Simulation summary

HSE06 predicts that lead phosphide (Pb3P4) (P-43m) has a cell volume (Z = 1) of 189.7 Å³.
PET-MAD-S 1.6 (machine-learned potential) predicts that tungsten molybdenum silicide (W2MoSi6) (C222) has a cell volume (Z = 2) of 238.9 Å³.
PBEsol gives Al5As4Sb (I-4) a cell volume of 481.6 Å³, a number of formula units Z of 2 and a volume per atom of 24.08 Å³.
r2SCAN gives Pd2AgAl (P4/mmm) a cell volume of 60.23 Å³, a number of atoms in the cell of 4 and a volume per atom of 15.06 Å³.
HSE06+D3 predicts that hafnium molybdenum oxide (HfMo2O8) (P-3m1) has a cell volume (11 atoms) of 179.5 Å³.
PBEsol gives scandium yttrium gallium oxide (Sc6YGaO12) (R-3) a cell volume (hexagonal axes) of 712.4 Å³, a number of atoms in the cell of 60 and a volume per atom of 11.87 Å³.
r2SCAN predicts that CaCuAsN (P4/nmm) has a cell volume (8 atoms) of 125.2 Å³.
r2SCAN predicts that Be7NbO9F (P2) has a cell volume (36 atoms) of 290.2 Å³.
OFR2 predicts that Cu3N (Pm-3m) has a cell volume of 53.80 Å³ and a number of formula units Z of 1.
PBEsol predicts that lanthanum copper telluride (La4Cu2Te3) (C2/m) has a cell volume of 512.8 Å³, a number of atoms in the cell of 18 and a volume per atom of 28.49 Å³.
r2SCAN gives Sr3Sc4O9 (R3) a cell volume (hexagonal axes) of 656.6 Å³ and a number of formula units Z of 3.
r2SCAN predicts that intermetallic VCrFe (P4/nmm) has a cell volume of 75.66 Å³ and a number of atoms in the cell of 6.
r2SCAN predicts that bismuth ruthenium oxide (Bi2RuO6) (P42/mnm) has a cell volume of 249.1 Å³, a number of atoms in the cell of 18 and a volume per atom of 13.84 Å³.
r²SCAN+U+rVV10 gives FeSb3O6 (Cc) a cell volume of 614.8 Å³ and a number of formula units Z of 4.
r2SCAN gives intermetallic Ti3Hf (Cmcm) a cell volume of 297.0 Å³ and a number of atoms in the cell of 16.
r²SCAN+rVV10 predicts that Ag5AsSe4I2 (Amm2) has a cell volume of 627.4 Å³ and a number of atoms in the cell of 24.
r²SCANh predicts that cubic Sc2O3 (Ia-3) has a cell volume (80 atoms) of 946.4 Å³ and a volume per atom of 11.83 Å³.
r²SCAN+SOC predicts that YZn5 (F-43m) has a cell volume of 406.6 Å³ and a number of atoms in the cell of 24.
r2SCAN gives yttrium aluminum nitride (Y6Al2N) (Fm-3m) a cell volume of 887.0 Å³ and a number of formula units Z of 4.
rev-vdW-DF2 predicts that NaBi (P4/mmm) has a cell volume of 58.53 Å³, a number of formula units Z of 1 and a volume per atom of 29.26 Å³.
WC gives Hg3S2Te (P3m1) a cell volume (Z = 1) of 169.7 Å³.
PBEsol predicts that Ge2MnTe4 (C2/m) has a cell volume of 360.9 Å³ and a number of atoms in the cell of 14.
r²SCAN+U+rVV10 gives CsTlCuCl6 (C2) a cell volume (Z = 2) of 567.4 Å³ and a volume per atom of 31.52 Å³.
PBE predicts that TiSiC2 (P3m1) has a cell volume (Z = 2) of 94.52 Å³ and a volume per atom of 11.82 Å³.